Formula, Symmetry, Case, Method, Result
CaZnVF6, "P-31c, No. 163", -, r2SCAN+U and HSE06, "ω_LO,max 520 cm⁻¹"
Mg4Pt2AlSi, "P-6m2, No. 187", -, DFT-r2SCAN, electric field gradient V_zz at Al 5.95 ×10²¹ V/m²; Al-site field-gradient asymmetry parameter 0.00; absolute value of eQV_zz/h at the aluminum nucleus 21.1 MHz; Al NQR frequency ν_NQR (highest line) 6.33 MHz; electric field gradient V_zz at Si 5.30 ×10²¹ V/m²; Si-site field-gradient asymmetry parameter 0.00
α-NaFeO2-type SrHfN2, "R-3m, No. 166", -, Boltzmann equation in r2SCAN, "proportion of κ_L due to wave-like phonon tunnelling at 300 K (Boltzmann equation, r2SCAN) 3.68 %; κ_L anisotropy (max/min) at 300 K from the r²SCAN phonon BTE 1.38; lowest principal lattice thermal conductivity at 300 K from the phonon Boltzmann equation with r2SCAN force constants 5.55 W m-1 K-1; mean fractional phonon linewidth ⟨Γ/ω⟩ at T = 300 K from r²SCAN 3.7 %; average κ_L (r2SCAN, 300 K) 6.97 W m-1 K-1"
AgCuIn2S4(101) surface, "I-4, No. 82", "terminated by Ag over S, from the bulk band edges", DFT-r2SCAN, surface electron affinity χ 4.90 eV